First-principles data

When CrMnRhSi (F-43m) is calculated with r2SCAN, the PDOS(E_F) of chromium 3d orbitals per eV per atom of Cr is 0.96, the PDOS(E_F) of manganese 3d orbitals per eV per atom of Mn is 0.047, the PDOS(E_F) of rhodium 4d orbitals per eV per atom of Rh is 0.34 and the PDOS(E_F) of silicon 3p orbitals per eV per atom of Si is 0.094. When FeTi₂B₂ (Cmmm) is calculated with r2SCAN, the PDOS(E_F) of titanium 3d orbitals per eV per atom of Ti is 0.55, the PDOS(E_F) of iron 3d orbitals per eV per atom of Fe is 0.69 and the PDOS(E_F) of boron 2p orbitals per eV per atom of B is 0.093. We ran r2SCAN on RhCa₂As₂ (C2/m) and found that its PDOS(E_F) of calcium 3d orbitals per eV per atom of Ca is 0.18, its PDOS(E_F) of rhodium 4d orbitals per eV per atom of Rh is 0.66, its PDOS(E_F) of arsenic 4s orbitals per eV per atom of As is 0.012 and its PDOS(E_F) of arsenic 4p orbitals per eV per atom of As is 0.40. We ran r2SCAN on AgBaF₄ (Cmcm) and found that its PDOS(E_F) of silver 4d orbitals per eV per atom of Ag is 0.85, its PDOS(E_F) of barium 5d orbitals per eV per atom of Ba is 0.007 and its PDOS(E_F) of fluorine 2p orbitals per eV per atom of F is 0.16. When In₄Co₂Zr₄Mg (P2/m) is calculated with r2SCAN, the PDOS(E_F) of zirconium 4d orbitals per eV per atom of Zr is 0.74, the PDOS(E_F) of cobalt 3d orbitals per eV per atom of Co is 0.39, the PDOS(E_F) of indium 5s orbitals per eV per atom of In is 0.026 and the PDOS(E_F) of indium 5p orbitals per eV per atom of In is 0.28. We ran r2SCAN on NiMoTi₂ (P4/mmm) and found that its PDOS(E_F) of titanium 3d orbitals per eV per atom of Ti is 0.80, its PDOS(E_F) of molybdenum 4d orbitals per eV per atom of Mo is 0.93 and its PDOS(E_F) of nickel 3d orbitals per eV per atom of Ni is 0.43. When Zn₃Ag₂Cu (Cmmm) is calculated with r2SCAN, the PDOS(E_F) of copper 3d orbitals per eV per atom of Cu is 0.060, the PDOS(E_F) of silver 4d orbitals per eV per atom of Ag is 0.032 and the PDOS(E_F) of zinc 3d orbitals per eV per atom of Zn is 0.004. We ran r2SCAN on TiRh5In4 (P4/mmm) and found that its PDOS(E_F) of titanium 3d orbitals per eV per atom of Ti is 0.61, its PDOS(E_F) of rhodium 4d orbitals per eV per atom of Rh is 0.57, its PDOS(E_F) of indium 5s orbitals per eV per atom of In is 0.022 and its PDOS(E_F) of indium 5p orbitals per eV per atom of In is 0.21. We ran r2SCAN on Hf₂GeP (P6₃/mmc) and found that its PDOS(E_F) of hafnium 5d orbitals per eV per atom of Hf is 0.79, its PDOS(E_F) of germanium 4s orbitals per eV per atom of Ge is 0.011, its PDOS(E_F) of germanium 4p orbitals per eV per atom of Ge is 0.34 and its PDOS(E_F) of phosphorus 3p orbitals per eV per atom of P is 0.12. We ran r2SCAN on Li2CoIn8 (P4/mmm) and found that its PDOS(E_F) of cobalt 3d orbitals per eV per atom of Co is 0.93, its PDOS(E_F) of indium 5s orbitals per eV per atom of In is 0.075 and its PDOS(E_F) of indium 5p orbitals per eV per atom of In is 0.27. We ran r2SCAN on Pt₃Y (P6₃/mmc) and found that its PDOS(E_F) of yttrium 4d orbitals per eV per atom of Y is 0.24 and its PDOS(E_F) of platinum 5d orbitals per eV per atom of Pt is 0.92. When Ni4Ga3Al (P4/mmm) is calculated with r2SCAN, the PDOS(E_F) of nickel 3d orbitals per eV per atom of Ni is 0.48, the PDOS(E_F) of gallium 4s orbitals per eV per atom of Ga is 0.047, the PDOS(E_F) of gallium 4p orbitals per eV per atom of Ga is 0.23 and the PDOS(E_F) of aluminum 3p orbitals per eV per atom of Al is 0.22. We ran r2SCAN+rVV10 on Ag₆SeCl₁₂ (R-3) and found that its PDOS(E_F) of silver 4d orbitals per eV per atom of Ag is 0.51, its PDOS(E_F) of selenium 4p orbitals per eV per atom of Se is 0.027 and its PDOS(E_F) of chlorine 3p orbitals per eV per atom of Cl is 0.33. When Mg₁₇CaBa (R3m) is calculated with r2SCAN, the PDOS(E_F) of barium 5d orbitals per eV per atom of Ba is 1.30 and the PDOS(E_F) of calcium 3d orbitals per eV per atom of Ca is 0.86. We ran r2SCAN on SnAlTa₆ (Pm-3) and found that its PDOS(E_F) of tantalum 5d orbitals per eV per atom of Ta is 1.58, its PDOS(E_F) of aluminum 3p orbitals per eV per atom of Al is 0.47, its PDOS(E_F) of tin 5s orbitals per eV per atom of Sn is 0.040 and its PDOS(E_F) of tin 5p orbitals per eV per atom of Sn is 0.30. We ran r2SCAN on Rh3Bi2S2 (R-3m) and found that its PDOS(E_F) of rhodium 4d orbitals per eV per atom of Rh is 0.71, its PDOS(E_F) of bismuth 6s orbitals per eV per atom of Bi is 0.071, its PDOS(E_F) of bismuth 6p orbitals per eV per atom of Bi is 0.20 and its PDOS(E_F) of sulfur 3p orbitals per eV per atom of S is 0.20.